r2SCAN with spin–orbit coupling run on KTl3F6 in P21/c finished: spin splitting ΔEVB = 0.00 meV, valence-band spin-splitting coefficient α = 0.00 eV Å, energy separation of the spin-split conduction bands = 0.00 meV, SOC-induced spin-splitting parameter α (conduction band) = 0.00 eV Å
r2SCAN with spin–orbit coupling run on AlAgS2 in R-3m, #166 finished: spin splitting ΔEVB = 0.00 meV, valence-band spin-splitting coefficient α = 0.00 eV Å, energy separation of the spin-split conduction bands = 0.00 meV, SOC-induced spin-splitting parameter α (conduction band) = 0.00 eV Å
r2SCAN with spin–orbit coupling run on SnBa3S5 in I4/mcm, #140 finished: spin splitting ΔEVB = 0.00 meV, valence-band spin-splitting coefficient α = 0.00 eV Å, energy separation of the spin-split conduction bands = 0.00 meV, SOC-induced spin-splitting parameter α (conduction band) = 0.00 eV Å
r2SCAN with spin–orbit coupling run on In7GeIrO8 in F-43m, #216 finished: spin splitting ΔEVB = 0.00 meV, energy separation of the spin-split conduction bands = 0.00 meV
r2SCAN with spin–orbit coupling run on gamma-In2S3 in P-3m1 finished: spin splitting ΔEVB = 0.00 meV, valence-band spin-splitting coefficient α = 0.00 eV Å, energy separation of the spin-split conduction bands = 0.00 meV, SOC-induced spin-splitting parameter α (conduction band) = 0.00 eV Å
r2SCAN with spin–orbit coupling run on InSrSe2 in P1, #1 finished: spin splitting ΔEVB = 10 meV, valence-band spin-splitting coefficient α = 0.15 eV Å, energy separation of the spin-split conduction bands = 0.00 meV, SOC-induced spin-splitting parameter α (conduction band) = 0.15 eV Å
r2SCAN with spin–orbit coupling run on C15H19NO2S in P-1 finished: spin splitting ΔEVB = 0.00 meV, valence-band spin-splitting coefficient α = 0.00 eV Å, energy separation of the spin-split conduction bands = 0.00 meV, SOC-induced spin-splitting parameter α (conduction band) = 0.00 eV Å
r2SCAN with spin–orbit coupling run on C7H9NOS in P21/c finished: spin splitting ΔEVB = 0.00 meV, valence-band spin-splitting coefficient α = 0.00 eV Å, energy separation of the spin-split conduction bands = 0.00 meV, SOC-induced spin-splitting parameter α (conduction band) = 0.00 eV Å